DFT results

| Formula | Space group | Case | Method | Remark | Result | experiment |
|---|---|---|---|---|---|---|
| IrBiSe(110) | #198 | terminated by half a plane of Se over Ir, from the bulk band edges | r2SCAN | - | surface electron affinity (EA) 4.23 eV | - |
| AlCuSTe(010) | #9 | 15.9 Å thick | PBEsol+D3 | - | surface electron affinity (EA) 3.96 eV | - |
| AgCuIn2Te2Se2 | C2 | (110) surface, ending in Ag over Se, from the bulk band edges | r2SCAN+rVV10 | - | surface electron affinity (EA) 4.84 eV | - |
| ternary skutterudite Rh2Ge3Se3 | R-3 | (11-20) surface, ending in half a plane of Rh4Ge2Se2 over Ge2Se2, from the bulk band edges | r2SCAN | - | surface electron affinity (EA) 3.96 eV | - |
| fluorite-type radium difluoride(110) | - | 9.0 Å thick | PBEsol | - | surface electron affinity (EA) 0.96 eV | - |
| defect chalcopyrite zinc indium telluride(100) | - | terminated by Te over Te and ZnIn2, from the bulk band edges | HSE06 | - | surface electron affinity (EA) 4.32 eV | - |
| K2IrNH3Cl5(100) | #62 | terminated by H over NH2 (out of NH2Cl), Cl (out of NH2Cl) and IrCl2, from the bulk band edges | r2SCAN | - | surface electron affinity (EA) 2.30 eV | - |
| ScSb (scandium monoantimonide) | #194 | (11-20)-oriented surface, 4.1 Å thick | PBEsol | - | surface electron affinity (EA) 4.78 eV | - |
| Zn2TeSe(30-1) | #8 | terminated by Zn3Te2Se2 over Zn, from the bulk band edges | HSE06 | - | surface electron affinity (EA) 3.66 eV | - |
| BaNi2P2O8(0001) | #148 | terminated by half a plane of Ba over O, from the bulk band edges | HSE06 | - | surface electron affinity (EA) 0.15 eV | - |
| ilmenite-type MnNiO3(01-12) | - | terminated by O over O and Ni, from the bulk band edges | r2SCAN+U | - | surface electron affinity (EA) 4.49 eV | - |
| Y3Gd5O12(011) | #24 | terminated by GdO2 over Y2O2, from the bulk band edges | r2SCAN | - | surface electron affinity (EA) 0.93 eV | - |
| cubic barium metastannate(100) | #221 | terminated by SnO2 over BaO, from the bulk band edges | HSE06 | - | surface electron affinity (EA) 4.08 eV | BaSnO3 (Pm-3m): surface electron affinity = 3.91 eV |
| ScBiO4(001) | #13 | terminated by half a plane of O over half a plane of O and BiSc, from the bulk band edges | r2SCAN | - | surface electron affinity (EA) 5.94 eV | - |
| Mg4TeSe2S(100) | #115 | terminated by Mg2Se2 over Mg2TeS, from the bulk band edges | r2SCAN+rVV10 | - | surface electron affinity (EA) 3.20 eV | - |
| SnCrGaO6(101) | #102 | terminated by O over Cr, from the bulk band edges | HSE06 | - | surface electron affinity (EA) 6.75 eV | - |
| AgPS(100) | #62 | 11.8 Å thick | r2SCAN+rVV10 | - | surface electron affinity (EA) 4.42 eV | - |
| Bi2Te3 (dibismuth tritelluride) | - | 2D sheet | r2SCAN | - | electron affinity (EA) 4.17 eV | - |
| Sn2Zn2SbAs3(100) | #5 | terminated by half a plane of SbAs over ZnSn, from the bulk band edges | r2SCAN+rVV10 | - | surface electron affinity (EA) 4.67 eV | - |
| TiSmO3Cl(100) | #12 | terminated by O over TiCl, from the bulk band edges | r2SCAN | 4f levels left out | surface electron affinity (EA) 4.13 eV | - |
| SnTiS4(110) | #74 | 5.0 Å thick | WC | - | surface electron affinity (EA) 5.18 eV | - |
| T′-neodymium copper oxide(001) | #139 | terminated by half a plane of CuO2 over Nd, from the bulk band edges | r2SCAN | 4f levels left out | surface electron affinity (EA) 5.94 eV | - |
| InCuSeS(110) | #9 | terminated by Cu over S, from the bulk band edges | r2SCAN | - | surface electron affinity (EA) 5.02 eV | - |
| AgCuGa2O4 | P-6m2 | (10-10) surface, ending in CuO2 over 2 Ga, from the bulk band edges | HSE06 | - | surface electron affinity (EA) 4.20 eV | - |
| SnSrS2(010) | #8 | 8.8 Å thick | PBEsol | - | surface electron affinity (EA) 2.99 eV | - |
| Sr2La2Cr3MoO12 | C2/m | (001) surface, ending in half a plane of Cr over O, from the bulk band edges | HSE06 | - | surface electron affinity (EA) 1.97 eV | - |
| Ba3IrO6 | C2/m | (11-1) surface, ending in O over Ba, from the bulk band edges | r2SCAN | - | surface electron affinity (EA) 2.77 eV | - |
| InSnS2Br | #11 | 2D sheet, 1 ML | HSE06 | - | surface electron affinity (EA) 4.14 eV | - |
| CaInClBr2 | Cmcm | (110) surface, 12.2 Å film | PBEsol | - | surface electron affinity (EA) 2.99 eV | - |
| K2AlF5 (dipotassium pentafluoroaluminate) | #123 | (101)-oriented surface, terminated by 2 F over KAl, from the bulk band edges | HSE06 | - | surface electron affinity (EA) 0.99 eV | - |
| CoC2O4·2H2O | C2/c | (20-1) surface, ending in CoC2O4 over 2 H, from the bulk band edges | r2SCAN+U+rVV10 | - | surface electron affinity (EA) 2.94 eV | - |
| SnCd2As4(001) | #62 | terminated by 2 As over 2 Cd, from the bulk band edges | r2SCAN+rVV10 | - | surface electron affinity (EA) 4.31 eV | - |